DFT-r2SCAN predicts that ScMoN₂ (P6₃/mmc) has a calculated energy band gap of 0.00 eV.
DFT-r2SCAN predicts that Ba₂Mn₂P₂N (C2/m) has a G of 36.2 GPa, a modulus of elasticity of 89.0 GPa, a transverse contraction ratio of 0.23, a D_calc of 5.12 g/cm3, a bulk modulus of elasticity of 55.1 GPa and a universal elastic anisotropy (A_U) of 0.54.
r2SCAN+rVV10 predicts that Mg₂PoS (I4̄2d) has an E_hull of 67 meV per atom, an E_coh per atom of 3.44 eV per atom, a D_calc of 4.21 g/cm3 and a formation energy with SOC of -1.093 eV per atom.
r2SCAN+rVV10, corrected for spin-orbit coupling predicts that bismuth copper oxyselenide (BiCuOSe) (P4/nmm) has an E_f of -0.66 eV per atom.